Ta4Mo (R-3m) was studied in r²SCAN, where its volume of the unit cell (hexagonal axes, 15 atoms) equals 262.1 Å³.